tetragonal CaCdSe₂ [P4/nmm] by ensemble Monte Carlo (on r²SCAN's valleys corrected by HSE06) → drift velocity of electrons in an electric field of 100 kV/cm 0.69 10⁷ cm/s